Simulation summary

Formula; Space group; System; Method; Result
trigonal InGaVF6; No. 149; at a temperature of 300 K; r2SCAN+U; "v_median of heat carriers along the axis of smallest κ 1.1 km s⁻¹; κ-weighted median phonon lifetime for transport along the least conductive direction 3.2 ps"
monoclinic Sn2WO5; No. 14; at a temperature of 300 K; r2SCAN+rVV10; "median speed of heat-carrying phonons along the highest-κ direction 1.6 km s⁻¹; median lifetime of the phonons responsible for heat conduction along the easiest heat-flow direction 11 ps"
rhombohedral Ca2Pt3O8; No. 166; at a temperature of 300 K; r²SCAN; "v_median of heat carriers along the axis of smallest κ 2.0 km s⁻¹; κ-weighted median phonon lifetime for transport along the least conductive direction 69 ps"
monoclinic ScWN3; No. 11; at a temperature of 300 K; r²SCAN; "median speed of heat-carrying phonons along the highest-κ direction 2.6 km s⁻¹; median lifetime of the phonons responsible for heat conduction along the easiest heat-flow direction 9.5 ps"